Calculated properties

| crystal | space group | functional | result |
|---|---|---|---|
| ZrNi4Ga | F-43m | PET-OMat-S (machine-learned potential) | volume of the unit cell 312.7 Å³; number of formula units Z 4 |
| SnSi3CGe3 | Cm | r²SCAN+rVV10 | volume of the unit cell (Z = 2) 314.0 Å³ |
| CsBaBi | P4/nmm | r2SCAN meta-GGA | unit cell volume (6 atoms) 334.4 Å³ |
| LiCuIn2Te4 | I-42m | DFT (PBEsol) | unit-cell volume 492.6 Å³; number of atoms in the cell 16 |
| SbNb2BiO10 | Pm | DFT (PBE) | unit cell volume 202.3 Å³; number of formula units Z 1 |
| CdHgMgO3 | Cc | r2SCAN meta-GGA | conventional cell volume 362.3 Å³; number of formula units Z 4; volume per atom 15.10 Å³ |
| V3Co2Ni2C7 | Cmcm | DFT (PBE) | conventional cell volume 477.7 Å³; number of atoms in the cell 56; volume per atom 8.530 Å³ |
| Sr2Ca3Ga4 | P21/c | r2SCAN meta-GGA | unit cell volume (18 atoms) 544.0 Å³ |
| Mg2HgZn2Se5 | I-4m2 | r²SCAN+rVV10 | volume of the conventional unit cell 502.0 Å³; number of formula units Z 2 |
| Mo4Cr9 | R-3m | DFT (PBEsol) | unit cell volume (hexagonal axes) 492.9 Å³; number of formula units Z 3 |
| Ni4BiSn2Sb | I4/mmm | r²SCAN+rVV10 | cell volume V 288.4 Å³; number of formula units Z 2 |
| MgCo3Si7 | R-3c | r2SCAN meta-GGA | conventional cell volume (hexagonal axes) 838.9 Å³; number of formula units Z 6; volume per atom 12.71 Å³ |
| Be4SiC3 | R-3m | r2SCAN meta-GGA | conventional cell volume (hexagonal axes) 169.4 Å³; number of atoms in the cell 24; volume per atom 7.060 Å³ |
| Ni2SbTe2 | P63/mmc | r2SCAN meta-GGA | cell volume V 217.1 Å³; number of formula units Z 2 |
| Rb2UO4 | I4/mmm | LDA+SOC | conventional cell volume 249.2 Å³; number of formula units Z 2; volume per atom 17.80 Å³ |
| SrZn2Al2Ge2 | P-3m1 | r2SCAN meta-GGA | unit cell volume (Z = 1) 151.5 Å³ |